| Formula | Symmetry | Case | Method | Remark | Result | measured |
|---|---|---|---|---|---|---|
| cubic Sr₂MgWO₆ | - | p-type transport | HSE06 + SOC | - | maximum PF/τ at 300 K 32 ×10¹⁰ W/(m K² s); maximum PF/τ at 600 K 66 ×10¹⁰ W/(m K² s); maximum PF/τ at 900 K 84 ×10¹⁰ W/(m K² s) | - |
| Zr2TaPd | P4/mmm | - | r2SCAN | - | ρλ along the worst axis 13.6 ×10⁻¹⁶ Ω m² | - |
| C2 Cr2 Fe1 | Cmcm | - | r2SCAN | - | Cr 3d orbital occupancy per atom 5.1; DOS-weighted average of E − EF over occupied Cr 3d states -2.81 eV; Fe 3d orbital occupancy per atom 6.6; DOS-weighted average of E − EF over occupied Fe 3d states -3.03 eV; C 2p orbital occupancy per atom 3.3; DOS-weighted average of E − EF over occupied C 2p states -5.16 eV | - |
| Cr1 Ge1 N2 | P6₃/mmc | - | PBEsol+DMFT | - | largest long-lived d-shell local moment in the paramagnetic state 0.355 Bohr magnetons; largest instantaneous d-electron local moment 1.943 Bohr magnetons; quasiparticle mass renormalisation 1.388 | - |
| Ag1 F3 | Im3̄ | - | r2SCAN | - | Ag-site Vzz -0.39 ×10²¹ V/m²; asymmetry parameter η of the Ag EFG tensor 0.00; F-site Vzz 26.0 ×10²¹ V/m²; asymmetry parameter η of the F EFG tensor 0.10 | - |
| Ca2Zn17 | R-3m | - | r2SCAN | - | unscreened free-electron (Drude) plasma energy 4.89 eV; lowest volume plasmon energy Ep 11.95 eV; quasi-static Q_LSPR (−ε1/ε2) at 633 nm 0.27; solar absorptance of an opaque sample 27 %; visible light transmittance of a 10 nm film 13 %; width of the hyperbolic region 0.00 eV | - |
| Au2 Tm1 | I4/mmm | (001) surface, 4.5 Å film | r2SCAN | - | calculated Eg 0.00 eV | - |
| Ba2 S6 U1 | P4₂/nmc | - | r²SCAN+rVV10 shifted to the HSE06 gap | - | n(0) 2.38; optical permittivity ε_opt 5.67; real part of the complex refractive index at 589 nm 2.65; Δn (long-wavelength limit) 0.162; double refraction for 589 nm light 0.392; absorption threshold for vertical transitions at α = 1 μm⁻¹ 2.10 eV | - |
| TaCuZn2 | P4/mmm | - | r2SCAN | metallic, and in good metals electrons carry most of the heat | electronic thermal conductivity from the Wiedemann–Franz law at 300 K 80 W/(m·K); K/μ 2.14; longitudinal speed of sound 4.74 km s⁻¹; transverse elastic wave velocity vt 2.54 km s⁻¹; average sound velocity 2.84 km s⁻¹; TD 350 K; minimum phonon thermal conductivity 0.94 W/(m·K) | - |
| Ba2 Cl1 Cu1 O2 | R3̄m | n-type conduction | HSE06 + SOC | - | Seebeck coefficient S at T = 600 K and doping concentration 1e+18 cm⁻³ -713 μV/K; Seebeck coefficient S at T = 600 K and doping concentration 1e+19 cm⁻³ -515 μV/K; Seebeck coefficient S at T = 600 K and doping concentration 1e+20 cm⁻³ -318 μV/K; Seebeck coefficient S at T = 600 K and doping concentration 1e+21 cm⁻³ -130 μV/K | - |
| kesterite Ag2ZnGeS4 | I-4 | - | HSE06 | - | calculated Eg 2.17 eV | Ag2ZnGeS4 (tetragonal, I-42m): band gap 2.5 eV |
| Ga4 Pd4 Sr3 | I4̄3m | - | r2SCAN | - | ΔHf -0.73 eV/atom | - |
| Pa3UN7 | Cmcm | - | r2SCAN | - | calculated Eg 1.42 eV | - |
| Cr1 O6 Se1 Sr1 | C2 | - | r²SCAN and HSE06 | - | optical permittivity ε_opt 3.87; ionic permittivity 8.20; real part of the refractive index 1.97; birefringence Δn 0.375; reflectivity below the band gap 0.106; clamped-ion polarisability 13.3 Å³ per formula unit | - |
| Be1 Cs1 Pu1 Se3 | P2₁/m | - | r²SCAN+rVV10 | - | hull distance 52 meV/atom; E_coh per atom 4.23 eV/atom; crystallographic density Dx 5.60 g/cc; SOC-corrected formation energy -1.469 eV/atom | - |
| Cd1 Fe1 Ir2 | Fm3̄m | - | PET-OMat-S (machine-learned potential) | - | min. optical phonon freq. at Γ (imag. as negative) 124.6 1/cm | - |